{"formula": "monoclinic ordered In0.25Ga0.75N", "sg": "Cm", "case": "Si(Ga), lattice site 2a (0.5 0 0.5), host decomposition products as atomic reservoirs", "xc": "r2SCAN with HSE06 band edges", "remark": "further charges may be stable", "defect formation enthalpy with the Fermi energy at midgap [eV]": -0.47}
{"formula": "T2-MgAl2C2", "sg": "P-3m1", "case": "H(i), optimal growth conditions for forming the defect", "xc": "r2SCAN with HSE06 band edges", "defect formation enthalpy with the Fermi energy at midgap [eV]": 1.43}
{"formula": "molybdenite (MoS2)", "sg": "P6_3/mmc", "case": "Al(i), optimal growth conditions for forming the defect", "xc": "r2SCAN+rVV10 with HSE06 band edges", "remark": "further charges may be stable", "defect formation enthalpy with the Fermi energy at midgap [eV]": 2.57}
{"formula": "rhombohedral ZnAlPSe", "sg": "R3m", "case": "V(P), optimal growth conditions for forming the defect", "xc": "r2SCAN with HSE06 band edges", "remark": "further charges may be stable", "defect formation enthalpy with the Fermi energy at midgap [eV]": 3.16}
{"formula": "3C-SiC", "case": "W(Si), optimal growth conditions for forming the defect", "xc": "r2SCAN with HSE06 band edges", "defect formation enthalpy with the Fermi energy at midgap [eV]": 3.49}
{"formula": "monoclinic RhSnS", "sg": "P2_1/c", "case": "Cl(S), optimal growth conditions for forming the defect", "xc": "r2SCAN with HSE06 band edges", "remark": "further charges may be stable", "defect formation enthalpy with the Fermi energy at midgap [eV]": 1.19}
{"formula": "Bi2Si2O7", "sg": "C2/m", "case": "interstitial H, in the growth that favours it most", "xc": "r2SCAN with HSE06 band edges", "remark": "further charges may be stable", "defect formation enthalpy with the Fermi energy at midgap [eV]": 0.22}
{"formula": "tetragonal YNbO4", "sg": "I4_1/a", "case": "Zr(Y), optimal growth conditions for forming the defect", "xc": "r2SCAN with HSE06 band edges", "remark": "further charges may be stable", "defect formation enthalpy with the Fermi energy at midgap [eV]": -1.00}
{"formula": "monoclinic ordered Cd0.5Zn0.5Te", "sg": "Cm", "case": "Al(Zn), Wyckoff position 2a at (0.75, 0, 0.42), chemical potentials most favourable to the defect", "xc": "r2SCAN+rVV10 with HSE06 band edges", "defect formation enthalpy with the Fermi energy at midgap [eV]": 0.08}
{"formula": "monoclinic Ca3Al2As4", "sg": "C2/c", "case": "Si(Al), optimal growth conditions for forming the defect", "xc": "r2SCAN with HSE06 band edges", "defect formation enthalpy with the Fermi energy at midgap [eV]": 0.93}
{"formula": "tetragonal CsRb2CdH5", "sg": "I4/mcm", "case": "In(Cd), in equilibrium with the competing phases the host would decompose into", "xc": "r2SCAN with HSE06 band edges", "defect formation enthalpy with the Fermi energy at midgap [eV]": 0.69}
{"formula": "orthorhombic ordered In0.2Al0.8Sb", "sg": "Imm2", "case": "Sn(In), optimal growth conditions for forming the defect", "xc": "r2SCAN+rVV10 with HSE06 band edges", "defect formation enthalpy with the Fermi energy at midgap [eV]": 0.51}
{"formula": "2H-Ge", "case": "As(Ge), optimal growth conditions for forming the defect", "xc": "r2SCAN with HSE06 band edges", "remark": "further charges may be stable", "defect formation enthalpy with the Fermi energy at midgap [eV]": 0.60}
{"formula": "pyrite-type MgSe2", "case": "Br(Se), optimal growth conditions for forming the defect", "xc": "r2SCAN with HSE06 band edges", "defect formation enthalpy with the Fermi energy at midgap [eV]": 1.24}
{"formula": "In6TeO12", "sg": "R-3", "case": "F on O's site, site 18f at 0.02 0.22 0.4, in the growth that favours it most", "xc": "r2SCAN with HSE06 band edges", "remark": "further charges may be stable", "defect formation enthalpy with the Fermi energy at midgap [eV]": -0.92}
{"formula": "monoclinic Zn4V2O9", "sg": "P2_1", "case": "Vac(O), Wyckoff position 2a at (0.01, 0.18, 0.08), chemical potentials most favourable to the defect", "xc": "r2SCAN with HSE06 band edges", "remark": "further charges may be stable", "defect formation enthalpy with the Fermi energy at midgap [eV]": 0.27}
{"formula": "cubic ordered InAs0.875P0.125", "sg": "F-43m", "case": "As(i), optimal growth conditions for forming the defect", "xc": "r2SCAN+rVV10 with HSE06 band edges", "defect formation enthalpy with the Fermi energy at midgap [eV]": 2.51}
{"formula": "ZrO2", "sg": "Pca21", "case": "Cl on O's site, site 4a at 0.13 0.43 0.36, in the growth that favours it most", "xc": "r2SCAN with HSE06 band edges", "remark": "further charges may be stable", "defect formation enthalpy with the Fermi energy at midgap [eV]": 0.90}
{"formula": "orthorhombic Bi2O2S", "sg": "Pnnm", "case": "V(S), optimal growth conditions for forming the defect", "xc": "r2SCAN with HSE06 band edges", "remark": "further charges may be stable", "defect formation enthalpy with the Fermi energy at midgap [eV]": -0.40}
{"formula": "orthorhombic La2(SeO3)3", "sg": "Pnma", "case": "N(O), Wyckoff position 8d at (0.07, 0.04, 0.85), chemical potential limit that minimizes the defect formation energy", "xc": "r2SCAN with HSE06 band edges", "remark": "further charges may be stable", "defect formation enthalpy with the Fermi energy at midgap [eV]": 3.20}
{"formula": "orthorhombic MgSnAsP", "sg": "I2_12_12_1", "case": "Cr(Sn), optimal growth conditions for forming the defect", "xc": "r2SCAN+rVV10 with HSE06 band edges", "defect formation enthalpy with the Fermi energy at midgap [eV]": 1.88}
{"formula": "orthorhombic Si2Se", "sg": "Cmcm", "case": "S(Se), optimal growth conditions for forming the defect", "xc": "r2SCAN+rVV10 with HSE06 band edges", "defect formation enthalpy with the Fermi energy at midgap [eV]": 0.17}
{"formula": "hexagonal Ca6GaN5", "sg": "P6_3/mcm", "case": "V(N), Wyckoff position 4d (1/3, 2/3, 0), most favorable growth conditions for the defect", "xc": "r2SCAN with HSE06 band edges", "remark": "further charges may be stable", "defect formation enthalpy with the Fermi energy at midgap [eV]": -0.23}
{"formula": "chromatite (CaCrO4)", "case": "Dy(Ca), optimal growth conditions for forming the defect", "xc": "r2SCAN with HSE06 band edges", "remark": "further charges may be stable; Its formation energy is below zero at every Fermi level, so either the crystal takes up this defect in bulk, or a competing phase that would limit it isn't listed", "defect formation enthalpy with the Fermi energy at midgap [eV]": -0.87}
{"formula": "Ga4Sb3As", "sg": "I-42m", "case": "interstitial As, in the growth that favours it most", "xc": "r2SCAN+rVV10 with HSE06 band edges", "defect formation enthalpy with the Fermi energy at midgap [eV]": 2.97}
{"formula": "orthorhombic BaSi2", "sg": "Pnma", "case": "N on Si's site, site 4c at 0.2 0.25 0.47, in the growth that favours it most", "xc": "r2SCAN with HSE06 band edges", "remark": "further charges may be stable", "defect formation enthalpy with the Fermi energy at midgap [eV]": 2.17}
{"formula": "chalcopyrite CdSnAs2", "case": "Cd(Sn), optimal growth conditions for forming the defect", "xc": "r2SCAN+rVV10 with HSE06 band edges", "remark": "further charges may be stable", "defect formation enthalpy with the Fermi energy at midgap [eV]": 1.35}
{"formula": "Ag2(NO3)Br", "sg": "Pnma", "case": "Ag vacancy, site 4c at 0.26 0.25 0.97, in equilibrium with the phases into which the crystal would decompose", "xc": "r2SCAN with HSE06 band edges", "remark": "further charges may be stable; By its imaginary polar vibration the perfect crystal would distort at 0 K, and these numbers are for the undistorted form", "defect formation enthalpy with the Fermi energy at midgap [eV]": -0.18}
{"formula": "Ba3P6O6N8", "sg": "P-3", "case": "interstitial H, in the growth that favours it most", "xc": "r2SCAN with HSE06 band edges", "defect formation enthalpy with the Fermi energy at midgap [eV]": 1.44}
{"formula": "monoclinic ordered Ge0.3125Si0.6875", "sg": "Cm", "case": "P(Ge), Wyckoff position 2a at (0.53, 0, 0.61), chemical potentials most favourable to the defect", "xc": "r2SCAN with HSE06 band edges", "defect formation enthalpy with the Fermi energy at midgap [eV]": 0.44}
{"formula": "rhombohedral CdInAsS", "sg": "R3m", "case": "Mg(In), optimal growth conditions for forming the defect", "xc": "r2SCAN+rVV10 with HSE06 band edges", "defect formation enthalpy with the Fermi energy at midgap [eV]": 1.22}
{"formula": "Ba2MgSi2O7", "sg": "C2/c", "case": "Al on Mg's site, in the growth that favours it most", "xc": "r2SCAN with HSE06 band edges", "defect formation enthalpy with the Fermi energy at midgap [eV]": -1.22}